r2SCAN+rVV10 run on CsPb2BiBr8 (space group P2/m) finished: nearest neighbours (Bi–Br) = 2.86 Å, nearest neighbours (Pb–Br) = 2.96 Å, nearest neighbours (Cs–Br) = 3.44 Å
r2SCAN, by a search for non-collinear orders run on monoclinic MgO9V3 (space group No. 15) finished: net moment with spins free to turn = 1.00 μB per formula unit
HSE06 run on triclinic BaGa8O48Se16Sr3 (space group No. 1) finished: net moment = 0.00 μB per atom
r2SCAN run on ScMgPdPt (space group F-43m) (remark: metallic, and in good metals electrons carry most of the heat) finished: bulk over shear modulus = 3.87, longitudinal sound speed = 4.30 km/s, transverse sound speed = 1.88 km/s, mean sound speed = 2.13 km/s, Debye temperature = 248 K, minimum lattice thermal conductivity = 0.69 W/(m K)
r2SCAN run on tetragonal GaO6RuSb (space group No. 102), at 600 K finished: frequency below which heat is carried in 100 nm grains (50%) = 121 cm-1, frequency below which heat is carried in 100 nm grains (90%) = 259 cm-1
r2SCAN+rVV10 with HSE06 band edges run on Fm-3m SrF2(110) on I4/m Ba2CaWO6(001), fit 3 finished: valence offset (film less substrate) = -2.90 eV, conduction offset (film less substrate) = 1.93 eV
r2SCAN with HSE06 band edges run on cubic O8SnTe3 (space group No. 206), Sb substituting for Sn (Sb_Sn) finished: zero phonon line (hole capture at charge -1) = 3.11 eV, relaxation energy (hole capture at charge -1) = 1.08 eV, mean phonon energy (hole capture at charge -1) = 67 meV, lower bound on the Huang Rhys factor (hole capture at charge -1) = 16.1, classical barrier to nonradiative capture (hole capture at charge -1) = 0.96 eV, emission peak if radiative (hole capture at charge -1) = 2.03 eV
r2SCAN+rVV10 run on triclinic C18H20Ag2N8 (space group No. 2) finished: energy above hull = 216 meV/atom, cohesive energy = 4.79 eV/atom, density = 2.01 g/cm³
r2SCAN run on triclinic As2Ba2CuO8 (space group No. 2) finished: hole mass (at 8° from [011]) = 25 m_e, hole mass (at 11° from the normal to the bc plane) = 27 m_e
rev-vdW-DF2 run on trigonal Pt2S2Se4Sn (space group No. 156) finished: energy of formation = -0.40 eV per atom
r2SCAN run on hexagonal AlN8Si2Ti4 (space group No. 186) finished: volume = 10.0 Å³ per atom
r2SCAN run on tetragonal La2PtRh3Si4 (space group No. 115) finished: elastic constant (C11) = 223 GPa, elastic constant (C12) = 106 GPa, elastic constant (C13) = 126 GPa, elastic constant (C33) = 219 GPa, elastic constant (C44) = 79.6 GPa, elastic constant (C66) = 31.4 GPa
r2SCAN+rVV10 run on hexagonal Au2CaLaSb2 (space group No. 194) finished: colour CIELAB (L*) = 68, colour CIELAB (a*) = 2, colour CIELAB (b*) = -10, colour CIELAB (C*) = 10
r2SCAN with HSE06 band edges run on rhombohedral Cu4P10Sn (space group No. 160), vacant Cu site (Va_Cu), site 9b at 0.16 0.84 0.21, in the growth that favours it most finished: formation energy with Fermi level at valence band top (charge 0) = 1.40 eV, formation energy with Fermi level at valence band top (charge -1) = 1.42 eV
r2SCAN run on tetragonal O4PbZr (space group No. 109) finished: shear modulus = 72.3 GPa, Young's modulus = 191 GPa, Poisson ratio = 0.32, density = 7.45 g/cm³, hydrostatic bulk modulus = 175 GPa, universal anisotropy index = 2.0
r2SCAN+rVV10 run on monoclinic As4Sn2Sr3 (space group No. 15) finished: mean Bader charge (Sr) = 1.46 e, mean Bader charge (Sn) = 0.41 e, mean Bader charge (As) = -1.30 e
LDA run on BaSr2Ag4 (space group Immm) (remark: doubtful: it includes the strain energy of another functional's geometry) finished: energy of formation = -0.24 eV per atom
r2SCAN run on monoclinic OSc6Zr2 (space group No. 12) finished: shortest distance between two atoms = 2.186 Å
r2SCAN+U shifted to the HSE06 gap run on tetragonal CrO4Tm (space group No. 98) (remark: 4f levels left out) finished: theoretical onset above band gap = 0.40 eV, onset of direct absorption at 10 per μm = 2.34 eV, direct absorption at 589 nm = 0.00 per μm, efficiency of an ideal solar cell 0.5 μm thick by direct absorption = 9.3 %
r2SCAN run on orthorhombic Al2GeSe(110) surface (space group No. 33) (remark: may be polar) finished: surface energy = 0.66 J/m²
HSE06 run on Ba3MnSn2O9 (space group P-3m1) finished: electronic permittivity = 5.07, refractive index = 2.25, birefringence = 0.019, reflectance below the gap = 0.148, electronic polarisability = 27.5 Å³ per formula unit
r2SCAN run on monoclinic As3BrZn2 (space group No. 15) finished: volume = 22.7 Å³ per atom
rVV10 run on monoclinic C16H8Br2P2O2 (space group No. 14) (remark: doubtful: the cells may differ in a second way, such as a distortion that only some of them made, so their differences needn't come from the stated change) finished: lowest optical phonon at the zone centre (negative if imaginary) = 12.58 cm⁻¹
r2SCAN run on Sr2AlSi2 (space group C2/m) finished: mean Bader charge (Sr) = 1.31 e, mean Bader charge (Al) = 0.85 e, mean Bader charge (Si) = -1.74 e